DFT results

CN$_{4}$Nb$_{4}$Ta (Amm2) | DFT (PBE) | cell volume V 220.9 Å³ | number of atoms in the cell 20